Compound, Symmetry, Functional, Magnetic moment per formula unit [μB]
Fe6 Ge6 Yb1, P6/mmm, r2SCAN, 0.00
Co8 Hf1 Zn3, P3m1, r2SCAN, 12.49
F48 Ga8 Rh1 Ta7, P1, r2SCAN, 0.00
Fe1 O3 Sb1, Pnma, r2SCAN+U, 0.00